HSE06+SOC gives epsilon-HfH2 (space group I4/mmm) an undoped electrical conductivity over relaxation time at room temperature of 280 ×10¹⁸ per Ω m s, an undoped electrical conductivity over relaxation time at 600 K of 280 ×10¹⁸ per Ω m s and an undoped electrical conductivity over relaxation time at 900 K of 290 ×10¹⁸ per Ω m s.
r²SCAN+SOC gives RuGa2 (space group Fddd) (remark: The undoped crystal's own electrons and holes change the coefficient by 10 μV/K or more up to 10¹⁹ per cm³ at 600 K and up to 10¹⁹ at 900 K, and the second set's often at heavier doping and lower temperature too. Those values hang on the gap, and on giving electrons and holes the same relaxation time. HSE06 gives these bands a gap of 0.59 eV) an undoped electrical conductivity over relaxation time at room temperature of 0.018 ×10¹⁸ per Ω m s, an undoped electrical conductivity over relaxation time at 600 K of 0.60 ×10¹⁸ per Ω m s and an undoped electrical conductivity over relaxation time at 900 K of 2.4 ×10¹⁸ per Ω m s.
HSE06+SOC predicts that BiMgTeO6 (space group P-31c) has an undoped electrical conductivity over relaxation time at room temperature of 110 ×10¹⁸ per Ω m s, an undoped electrical conductivity over relaxation time at 600 K of 130 ×10¹⁸ per Ω m s and an undoped electrical conductivity over relaxation time at 900 K of 140 ×10¹⁸ per Ω m s.
HSE06+SOC predicts that Sr3In5 (space group Cmcm) has an undoped electrical conductivity over relaxation time at room temperature of 140 ×10¹⁸ per Ω m s, an undoped electrical conductivity over relaxation time at 600 K of 140 ×10¹⁸ per Ω m s and an undoped electrical conductivity over relaxation time at 900 K of 130 ×10¹⁸ per Ω m s.
r²SCAN+SOC gives InAlS2 (space group C2/c) (remark: The undoped crystal's own electrons and holes change the coefficient by 10 μV/K or more up to 10¹⁸ per cm³ at 600 K and up to 10¹⁹ at 900 K, and the second set's often at heavier doping and lower temperature too. Those values hang on the gap, and on giving electrons and holes the same relaxation time. r2SCAN usually makes a gap too narrow. HSE06 gives these bands a gap of 0.92 eV) an undoped electrical conductivity over relaxation time at 600 K of 0.014 ×10¹⁸ per Ω m s and an undoped electrical conductivity over relaxation time at 900 K of 0.22 ×10¹⁸ per Ω m s.
r²SCAN+SOC gives Bi3AsS3 (space group P21/m) (remark: The undoped crystal's own electrons and holes change the coefficient by 10 μV/K or more up to 10¹⁹ per cm³ at 300 K, up to 10²⁰ at 600 K and up to 10²⁰ at 900 K, and the second set's often at heavier doping and lower temperature too. Those values hang on the gap, and on giving electrons and holes the same relaxation time. r2SCAN usually makes a gap too narrow. HSE06 gives these bands a gap of 0.05 eV) an undoped electrical conductivity over relaxation time at room temperature of 1.0 ×10¹⁸ per Ω m s, an undoped electrical conductivity over relaxation time at 600 K of 3.8 ×10¹⁸ per Ω m s and an undoped electrical conductivity over relaxation time at 900 K of 7.8 ×10¹⁸ per Ω m s.
HSE06+SOC predicts that LaCuSi (space group P63/mmc) has an undoped conductivity σ along lattice vector a divided by scattering time τ at room temperature of 190 ×10¹⁸ per Ω m s, an undoped conductivity σ along lattice vector a divided by scattering time τ at 600 K of 180 ×10¹⁸ per Ω m s, an undoped conductivity σ along lattice vector a divided by scattering time τ at 900 K of 180 ×10¹⁸ per Ω m s, a conductivity-to-relaxation-time ratio (undoped, c direction, 300 K) of 46 ×10¹⁸ per Ω m s, a conductivity-to-relaxation-time ratio (undoped, c direction, 600 K) of 44 ×10¹⁸ per Ω m s and a conductivity-to-relaxation-time ratio (undoped, c direction, 900 K) of 43 ×10¹⁸ per Ω m s.
HSE06+SOC gives HgCd7Te8 (space group F-43m) an undoped electrical conductivity over relaxation time at 600 K of 0.00020 ×10¹⁸ per Ω m s and an undoped electrical conductivity over relaxation time at 900 K of 0.0092 ×10¹⁸ per Ω m s.
r²SCAN+SOC gives alpha-PbO2 (space group Pbcn) (remark: The undoped crystal's own electrons and holes change the coefficient by 10 μV/K or more up to 10²¹ per cm³ at 300 K, up to 10²¹ at 600 K and up to 10²¹ at 900 K, and the second set's often at heavier doping and lower temperature too. Those values, of which some even have their sign reversed, hang on the overlap, and on giving electrons and holes the same relaxation time. r2SCAN can close a real gap) a conductivity-to-relaxation-time ratio (undoped, c direction, 300 K) of 3.0 ×10¹⁸ per Ω m s, a conductivity-to-relaxation-time ratio (undoped, c direction, 600 K) of 8.0 ×10¹⁸ per Ω m s and a conductivity-to-relaxation-time ratio (undoped, c direction, 900 K) of 14 ×10¹⁸ per Ω m s.
r²SCAN+SOC gives Bi2Pt2O7 (space group Fd-3m) (remark: The undoped crystal's own electrons and holes change the coefficient by 10 μV/K or more up to 10¹⁸ per cm³ at 600 K and up to 10¹⁹ at 900 K, and the second set's often at heavier doping and lower temperature too. Those values hang on the gap, and on giving electrons and holes the same relaxation time. r2SCAN usually makes a gap too narrow. HSE06 gives these bands a gap of 1.83 eV) an undoped electrical conductivity over relaxation time at 600 K of 0.0065 ×10¹⁸ per Ω m s and an undoped electrical conductivity over relaxation time at 900 K of 0.13 ×10¹⁸ per Ω m s.
HSE06+SOC gives Sr3BiAs (space group Pmmn) an undoped conductivity σ along lattice vector a divided by scattering time τ at 600 K of 0.00066 ×10¹⁸ per Ω m s, an undoped conductivity σ along lattice vector a divided by scattering time τ at 900 K of 0.023 ×10¹⁸ per Ω m s, a σ_bb/τ at zero doping and T = 600 K of 0.00059 ×10¹⁸ per Ω m s, a σ_bb/τ at zero doping and T = 900 K of 0.020 ×10¹⁸ per Ω m s, a conductivity-to-relaxation-time ratio (undoped, c direction, 600 K) of 0.00043 ×10¹⁸ per Ω m s and a conductivity-to-relaxation-time ratio (undoped, c direction, 900 K) of 0.018 ×10¹⁸ per Ω m s.
r²SCAN+SOC predicts that CrW3O12 (space group P1) has an undoped electrical conductivity over relaxation time at 900 K of 7.6e-05 ×10¹⁸ per Ω m s.
HSE06+SOC predicts that Cu2CdSnTe3Se (space group Cm) has an undoped electrical conductivity over relaxation time at room temperature of 6.1e-05 ×10¹⁸ per Ω m s, an undoped electrical conductivity over relaxation time at 600 K of 0.025 ×10¹⁸ per Ω m s and an undoped electrical conductivity over relaxation time at 900 K of 0.24 ×10¹⁸ per Ω m s.
HSE06+SOC gives tetradymite-type Sb2Te2Se an undoped conductivity σ along lattice vector a divided by scattering time τ at 600 K of 0.55 ×10¹⁸ per Ω m s, an undoped conductivity σ along lattice vector a divided by scattering time τ at 900 K of 1.6 ×10¹⁸ per Ω m s, a conductivity-to-relaxation-time ratio (undoped, c direction, 600 K) of 0.20 ×10¹⁸ per Ω m s and a conductivity-to-relaxation-time ratio (undoped, c direction, 900 K) of 0.56 ×10¹⁸ per Ω m s.
r²SCAN+SOC predicts that half-Heusler ZrPdSn (remark: The undoped crystal's own electrons and holes change the coefficient by 10 μV/K or more up to 10¹⁹ per cm³ at 600 K and up to 10²⁰ at 900 K, and the second set's often at heavier doping and lower temperature too. Those values, of which some even have their sign reversed, hang on the gap, and on giving electrons and holes the same relaxation time. HSE06 gives these bands a gap of 0.63 eV) has an undoped electrical conductivity over relaxation time at room temperature of 0.00014 ×10¹⁸ per Ω m s, an undoped electrical conductivity over relaxation time at 600 K of 0.069 ×10¹⁸ per Ω m s and an undoped electrical conductivity over relaxation time at 900 K of 0.70 ×10¹⁸ per Ω m s.
r²SCAN+SOC predicts that LaRhO3 (space group Pnma) (remark: The undoped crystal's own electrons and holes change the coefficient by 10 μV/K or more up to 10¹⁸ per cm³ at 600 K and up to 10¹⁹ at 900 K, and the second set's often at heavier doping and lower temperature too. Those values, of which some even have their sign reversed, hang on the gap, and on giving electrons and holes the same relaxation time. r2SCAN usually makes a gap too narrow. HSE06 gives these bands a gap of 2.12 eV) has an undoped electrical conductivity over relaxation time at 600 K of 0.0038 ×10¹⁸ per Ω m s and an undoped electrical conductivity over relaxation time at 900 K of 0.11 ×10¹⁸ per Ω m s.